NbWCl₈ [C2] by rev-vdW-DF2 → volume of the conventional unit cell (20 atoms) 466.8 Å³
TiSnSe4 [P2/m] by LDA → unit cell volume (6 atoms) 138.1 Å³
Cu₂ClBr [Amm2] by PET-OMat-S (machine-learned potential) → unit cell volume 146.0 Å³, number of formula units Z 2
Fe₃CoPt₄ [C2/m] by GGA-PBEsol → unit cell volume 212.8 Å³, number of atoms in the cell 16